Calculated properties

AMSET without the carriers' screening of phonons (r2SCAN's bands fitted to HSE06's, with spin-orbit coupling) run on tetragonal Ga2SiTe in I-42d, temperature: 600, bands: hse06, carriers: holes, doping: 19 finished: p-type Seebeck coefficient S (10¹⁹ cm⁻³, 600 K, AMSET) = 331 uV/K, (S²σ)_max for hole doping (AMSET, T = 600 K) = 30.6 μW/(cm K²), peak thermoelectric power factor (PF) for holes along the most favorable axis calculated with AMSET at 600 K = 31.7 μW/(cm K²), thermoelectric power factor (PF) anisotropy ratio, best/worst axis, with hole doping optimized for the best axis (AMSET, T = 600 K) = 1.1, ZT_max (p-type, T = 600 K, κ_ph assumed) = 0.93